Within HSE06, orthorhombic LaIrCu in Imma is found to have a cell volume (12 atoms) of 221.5 Å³ and a volume per atom of 18.46 Å³.
tetragonal HfZrCu in I4mm was studied in PET-MAD-S 1.6 (machine-learned potential), where its cell volume equals 113.3 Å³ and its number of formula units Z equals 2.
tetragonal SrMg4 in I4/m was studied in MACE-MPA-0 (machine-learned potential), where its conventional cell volume (Z = 2) equals 279.7 Å³.
Within PBE, trigonal ScGaN2 in P3m1 is found to have a unit cell volume of 52.90 Å³, a number of formula units Z of 1 and a volume per atom of 13.23 Å³.
Within HSE06, orthorhombic TaNbV2N4 in Pmm2 is found to have a volume of the unit cell of 76.53 Å³, a number of formula units Z of 1 and a volume per atom of 9.566 Å³.
monoclinic ScTiPd3Au4 in Cm was studied in LDA, where its unit cell volume equals 280.1 Å³, its number of formula units Z equals 2 and its volume per atom equals 15.56 Å³.
Within r²SCAN, TmZn2 in Imma is found to have a cell volume of 226.1 Å³ and a number of formula units Z of 4.
hexagonal HfZr2NbN4 in P-6m2 was studied in r²SCAN, where its conventional cell volume equals 92.51 Å³ and its number of formula units Z equals 1.
trigonal Ga3AsN2 in P3m1 was studied in r²SCAN, where its unit cell volume equals 88.25 Å³ and its number of atoms in the cell equals 6.
Within r²SCAN, LiMgCo2Mn4S8 in P-42m is found to have a unit cell volume (Z = 1) of 325.4 Å³.
cubic Ca6SnGeO2 in Fm-3m was studied in TPSS, where its cell volume V equals 875.6 Å³ and its number of formula units Z equals 4.
SnSi3Ge4 in P3m1 was studied in PBEsol, where its volume of the unit cell equals 185.0 Å³ and its number of formula units Z equals 1.
C15 HfW2 was studied in PBE, where its unit cell volume (Z = 8) equals 442.6 Å³.
Within PBE, cubic perovskite RbZnF3 in Pm-3m is found to have a volume of the unit cell (Z = 1) of 73.65 Å³.
Within MACE-MPA-0 (machine-learned potential), rhombohedral SnGe in R-3m is found to have a cell volume V (hexagonal axes, 12 atoms) of 347.0 Å³.
Within rigid-ion Morse (force field), CaZnFe4O8 in R3m is found to have a conventional cell volume (hexagonal axes) of 457.8 Å³ and a number of formula units Z of 3.
InGa3ScAlN6 in R3 was studied in PBEsol, where its volume of the unit cell (hexagonal axes, 36 atoms) equals 441.9 Å³.
CuPt-ordered InGaSb2 was studied in PBE, where its cell volume V (hexagonal axes) equals 403.5 Å³ and its number of formula units Z equals 3.
Within PBEsol, Sc5SbTe4 in I4/m is found to have a unit cell volume (Z = 2) of 489.1 Å³.
tetragonal Mg3FeTe4 in P-4m2 was studied in LDA, where its unit cell volume equals 241.8 Å³ and its number of formula units Z equals 1.
Within PBEsol, rock-salt ZrC in Fm-3m is found to have a volume of the conventional unit cell of 102.0 Å³ and a number of atoms in the cell of 8.
Within PBEsol, tetragonal Hf2PdAg in P4/mmm is found to have a cell volume V of 73.49 Å³ and a number of formula units Z of 1.
Within BEEF-vdW, monoclinic Nb6Cr in C2/m is found to have a unit-cell volume of 242.0 Å³ and a number of formula units Z of 2.
Within PBEsol, CaNi4Sn6 in I-42m is found to have a volume of the conventional unit cell (Z = 2) of 420.5 Å³.